Calculated properties

According to r2SCAN+rVV10, dichloroquinacridone (C20H10Cl2N2O2) (P-1) has a magnitude of the N quadrupole coupling constant of 3.15 MHz, a highest-frequency N NQR line of 2.66 MHz, an EFG Vzz (Cl) of 35.1 ×10²¹ V/m², an EFG asymmetry (Cl) of 0.09, a magnitude of the Cl quadrupole coupling constant of 69.4 MHz and a highest-frequency Cl NQR line of 34.7 MHz.
At the DFT (r2SCAN) level, V5CrAl2 (I4/mmm) shows a magnitude of the Al quadrupole coupling constant of 4.02 MHz and a highest-frequency Al NQR line of 1.21 MHz.
At the r2SCAN+rVV10 level, K2AgVS4 (Fddd) shows a magnitude of the S quadrupole coupling constant of 6.96 MHz and a highest-frequency S NQR line of 4.00 MHz.
At the DFT (r2SCAN) level, La2Cr2C2N (C2/m) shows a magnitude of the N quadrupole coupling constant of 0.495 MHz and a highest-frequency N NQR line of 0.459 MHz.
At the r2SCAN+U level, CuCoFeF6 (P4_2nm) shows a magnitude of the Co quadrupole coupling constant of 94.5 MHz, a highest-frequency Co NQR line of 20.0 MHz, an EFG Vzz (Fe) of 13.7 ×10²¹ V/m² and an EFG asymmetry (Fe) of 0.11.
According to DFT (r2SCAN), Hf2ZrTaCo8 (R3m) has a magnitude of the Ta quadrupole coupling constant of 59.7 MHz and a highest-frequency Ta NQR line of 12.8 MHz.
At the DFT (r2SCAN) level, LaPdAl4 (Pmma) shows a magnitude of the Pd quadrupole coupling constant of 41.1 MHz and a highest-frequency Pd NQR line of 11.2 MHz.
According to DFT (r2SCAN), Ru3AlGe2 (P4/mmm) has a magnitude of the Ge quadrupole coupling constant of 3.65 MHz and a highest-frequency Ge NQR line of 0.608 MHz.
At the DFT (r2SCAN) level, Mg2BN2Cl (Pbca) shows a magnitude of the Cl quadrupole coupling constant of 5.21 MHz and a highest-frequency Cl NQR line of 2.92 MHz.
According to DFT (r2SCAN), BaNiRhCu (R3m) has a magnitude of the Ni quadrupole coupling constant of 22.1 MHz, a highest-frequency Ni NQR line of 11.0 MHz, an EFG Vzz (Rh) of -2.77 ×10²¹ V/m², an EFG asymmetry (Rh) of 0.00, an EFG Vzz (Cu) of 4.80 ×10²¹ V/m² and an EFG asymmetry (Cu) of 0.00.
According to r2SCAN+rVV10, SrZn2Cl6 (C2/c) has a magnitude of the Zn quadrupole coupling constant of 14.1 MHz and a highest-frequency Zn NQR line of 4.13 MHz.
At the r2SCAN+U level, copper(II) gallate (CuGa2O4) (I4_1/amd) shows a magnitude of the Ga quadrupole coupling constant of 9.58 MHz, a highest-frequency Ga NQR line of 5.17 MHz, an EFG Vzz (O) of 2.28 ×10²¹ V/m², an EFG asymmetry (O) of 0.71, a magnitude of the O quadrupole coupling constant of 1.41 MHz and a highest-frequency O NQR line of 0.392 MHz.
According to r2SCAN+rVV10, AlVTe2O8 (P2_1/c) has a magnitude of the V quadrupole coupling constant of 3.59 MHz and a highest-frequency V NQR line of 0.729 MHz.
According to r2SCAN+rVV10, C12H14CaN2O8 (C2/m) has a magnitude of the N quadrupole coupling constant of 3.53 MHz and a highest-frequency N NQR line of 3.06 MHz.
According to r2SCAN+rVV10, KNaBeCl4 (P2_1/m) has a magnitude of the Na quadrupole coupling constant of 1.02 MHz, a highest-frequency Na NQR line of 0.542 MHz, an EFG Vzz (Be) of -0.05 ×10²¹ V/m², an EFG asymmetry (Be) of 0.19, a magnitude of the Be quadrupole coupling constant of 0.064 MHz and a highest-frequency Be NQR line of 0.032 MHz.
At the r2SCAN+rVV10 level, LaMnInTe3 (Cmcm) shows a magnitude of the Mn quadrupole coupling constant of 14.8 MHz, a highest-frequency Mn NQR line of 4.44 MHz, an EFG Vzz (In) of -2.46 ×10²¹ V/m², an EFG asymmetry (In) of 0.01, a magnitude of the In quadrupole coupling constant of 45.9 MHz and a highest-frequency In NQR line of 7.65 MHz.
According to DFT (r2SCAN), Sr2Mg4Ag3Zn (P-4m2) has a magnitude of the Zn quadrupole coupling constant of 1.82 MHz and a highest-frequency Zn NQR line of 0.547 MHz.
According to r2SCAN+rVV10, CsBiCuBr5 (C2/c) has a magnitude of the Bi quadrupole coupling constant of 164 MHz, a highest-frequency Bi NQR line of 27.1 MHz, an EFG Vzz (Cu) of -0.37 ×10²¹ V/m², an EFG asymmetry (Cu) of 0.57, a magnitude of the Cu quadrupole coupling constant of 1.98 MHz and a highest-frequency Cu NQR line of 1.04 MHz.
According to r2SCAN+U+rVV10, Rb2NiHCl6 (C2/m) has a magnitude of the Ni quadrupole coupling constant of 38.1 MHz, a highest-frequency Ni NQR line of 19.1 MHz, an EFG Vzz (H) of 0.65 ×10²¹ V/m², an EFG asymmetry (H) of 0.01, a magnitude of the H quadrupole coupling constant of 0.045 MHz and a highest-frequency H NQR line of 0.034 MHz.
At the r2SCAN+U level, cobalt chromate (CoCrO4) (Cmcm) shows a magnitude of the Cr quadrupole coupling constant of 5.72 MHz and a highest-frequency Cr NQR line of 3.16 MHz.
According to r2SCAN+U, CuMg2IrO6 (P2_1/c) has a magnitude of the Mg quadrupole coupling constant of 7.26 MHz and a highest-frequency Mg NQR line of 2.09 MHz.
According to DFT (r2SCAN), TiNi4Ge (C2/m) has a magnitude of the Ge quadrupole coupling constant of 28.0 MHz and a highest-frequency Ge NQR line of 4.65 MHz.
According to DFT (r2SCAN), SrPdPtIn (R3m) has a magnitude of the Pd quadrupole coupling constant of 130 MHz, a highest-frequency Pd NQR line of 39.0 MHz, an EFG Vzz (In) of 21.5 ×10²¹ V/m², an EFG asymmetry (In) of 0.00, a magnitude of the In quadrupole coupling constant of 402 MHz and a highest-frequency In NQR line of 66.9 MHz.
At the r2SCAN+rVV10 level, CsNiS (C2/m) shows a magnitude of the Ni quadrupole coupling constant of 23.8 MHz, a highest-frequency Ni NQR line of 13.4 MHz, an EFG Vzz (S) of -7.10 ×10²¹ V/m², an EFG asymmetry (S) of 0.16, a magnitude of the S quadrupole coupling constant of 11.9 MHz and a highest-frequency S NQR line of 5.98 MHz.